Q: What does r²SCAN+U give for WMnMg2O6 (R3, no. 146) (remark: the crystal is unstable)?
A: The ΔE for O2 release is 6.28 eV per molecule.

Task: estimate the r2SCAN result for Ru2NaCs3O8 (P-3m1, no. 164) (remark: the crystal is unstable).
Answer: ΔE for O2 release 0.30 eV per molecule